Mn2Pt3Au3 (No. 47) | MACE-MPA-0 (machine-learned potential) | unit cell volume (8 atoms): 129.9 Å³
3C-SiC (No. 216) | PET-MAD-S 1.6 (machine-learned potential) | volume of the conventional unit cell (8 atoms): 82.74 Å³ | volume per atom: 10.34 Å³
Sb2Ga2P3As (P3m1) | PBEsol | cell volume: 195.5 Å³ | number of atoms in the cell: 8
MgCl2 (No. 225) | PBE | conventional cell volume (Z = 4): 258.7 Å³
Hf2ZrTiO8 (No. 111) | MACE-MPA-0 (machine-learned potential) | unit cell volume: 132.5 Å³ | number of atoms in the cell: 12 | volume per atom: 11.04 Å³
Al2GaP2As (No. 44) | PET-MAD-S 1.6 (machine-learned potential) | unit cell volume: 254.8 Å³ | number of atoms in the cell: 12
L12 MnPd3 (No. 221) | PBEsol | volume of the unit cell (4 atoms): 57.26 Å³ | volume per atom: 14.31 Å³
Sc6Fe16Ga7 (No. 225) | r2SCAN | unit cell volume: 1719 Å³ | number of atoms in the cell: 116 | volume per atom: 14.82 Å³
dolomite-type BaB2TiO6 | PET-MAD-S 1.6 (machine-learned potential) | unit cell volume (hexagonal axes, 30 atoms): 361.4 Å³
ordered Hf0.5Zr0.5B (No. 123) | PBEsol | unit cell volume (4 atoms): 56.23 Å³
diamond cubic Si | PBEsol | unit cell volume: 161.0 Å³ | number of atoms in the cell: 8 | volume per atom: 20.13 Å³
C6H2BrClI2 (No. 4) | r2SCAN+rVV10 | volume of the unit cell (48 atoms): 896.6 Å³
KLiH2S2 (No. 115) | PBEsol | volume of the conventional unit cell: 116.4 Å³ | number of formula units Z: 1
Ag (Fm-3m) | PBE | cell volume V (4 atoms): 71.41 Å³
Rb3AsO4 (No. 62) | r2SCAN | unit-cell volume (32 atoms): 653.1 Å³ | volume per atom: 20.41 Å³
MgCu2HfTe4 (I-42m) | PBEsol | conventional cell volume: 464.8 Å³ | number of formula units Z: 2